First-principles data

beta-Sr2GeN2 by r²SCAN → G-modulus 38.3 GPa, elastic modulus (E) 96.5 GPa, Poisson's ratio (μ) 0.26, volumetric mass density 4.87 g cm⁻³, bulk modulus under hydrostatic loading 66.6 GPa, Ranganathan–Ostoja-Starzewski anisotropy index 0.24
Ba4SrO5 (I4/m) by r²SCAN → G-modulus 39.7 GPa, elastic modulus (E) 102 GPa, Poisson's ratio (μ) 0.28, volumetric mass density 5.82 g cm⁻³, bulk modulus under hydrostatic loading 77.6 GPa, Ranganathan–Ostoja-Starzewski anisotropy index 0.03
YRuPdSi2 (I-4m2) by r²SCAN → G-modulus 91.1 GPa, elastic modulus (E) 229 GPa, Poisson's ratio (μ) 0.26, volumetric mass density 7.08 g cm⁻³, bulk modulus under hydrostatic loading 158 GPa, Ranganathan–Ostoja-Starzewski anisotropy index 0.22
Ca2Al2Se5 (P-3m1) by r2SCAN+rVV10 → G-modulus 19.9 GPa, elastic modulus (E) 50.6 GPa, Poisson's ratio (μ) 0.27, volumetric mass density 3.79 g cm⁻³, bulk modulus under hydrostatic loading 35.7 GPa, Ranganathan–Ostoja-Starzewski anisotropy index 0.60
MgNiP2O7 (Cc) by r2SCAN+U → G-modulus 58 GPa, elastic modulus (E) 149 GPa
Bi2Ta3S6 (P63/mcm) by r²SCAN → G-modulus 29 GPa, elastic modulus (E) 76 GPa
BaInGe (P3m1) by r²SCAN → G-modulus 29.5 GPa, elastic modulus (E) 70.9 GPa, Poisson's ratio (μ) 0.20, volumetric mass density 5.66 g cm⁻³, bulk modulus under hydrostatic loading 38.9 GPa, Ranganathan–Ostoja-Starzewski anisotropy index 0.57
Y2CH (R-3m) by GGA-PBEsol → G-modulus 43 GPa, elastic modulus (E) 110 GPa